Simulation summary

| Compound | Functional | Result |
|---|---|---|
| MgB2(10-10) (P6/mmm)/Mo3Ga(111) (Pm-3n) interface | r2SCAN+rVV10 | work of separation 5.97 J/m²; shortest distance across 2.11 Å; contact potential 0.57 eV |
| magnesium scandium sulfide thiospinel | r2SCAN | field gradient Vzz (Mg) 0.00 ×10²¹ V/m²; field gradient Vzz (Sc) 0.03 ×10²¹ V/m²; field gradient's asymmetry (Sc) 0.00; quadrupole coupling size (Sc) 0.158 MHz; highest NQR line (Sc) 0.034 MHz; field gradient Vzz (S) 1.68 ×10²¹ V/m² |